{"formula": "triclinic Sc10B2Cl15", "sg": "P-1, triclinic", "xc": "DFT-r2SCAN", "resistivity times mean free path along worst axis [×10⁻¹⁶ Ω m²]": 171}